DFT results

| formula | space group | functional | result |
|---|---|---|---|
| Li₂NaNb₃O₆ | Cm | r2SCAN+rVV10 | cell volume V (24 atoms) 241.6 Å³ |
| Na₂PbS₂ | P-3 | r²SCAN | cell volume (15 atoms) 371.2 Å³ |
| Cu₄IrMo | F-43m | r²SCAN | cell volume 295.4 Å³; number of atoms in the cell 24 |
| CrGeNb | P-62m | r²SCAN | unit-cell volume (Z = 3) 139.8 Å³ |
| BrCs₂I₅Pd | Fmm2 | r²SCAN | conventional cell volume (Z = 4) 1485 Å³ |
| Al₄IrNi₂Pt | Pmm2 | AM05 | cell volume (8 atoms) 102.5 Å³ |
| Co21Zn2C6 | Fm-3m | PBEsol | volume of the conventional unit cell 1061 Å³; number of atoms in the cell 116 |
| fluorite-type AuIn₂ | - | LDA | unit-cell volume 270.3 Å³; number of atoms in the cell 12 |